DFT results

At the r2SCAN level, tetragonal Ta5W4Rh (space group No. 123) (remark: metallic, and in good metals electrons carry most of the heat) shows a K/μ of 3.18, a longitudinal sound velocity vL of 4.59 km/s, a shear sound velocity of 2.16 km/s, a Debye velocity of 2.43 km/s, a Debye temperature (ΘD) of 283 K and a minimal lattice thermal conductivity (k_min) of 0.76 W/m·K.